According to r2SCAN+rVV10, tetragonal Bi$_2$La$_4$O in No. 139 has a unit-cell volume (Z = 2) of 416.2 Å³.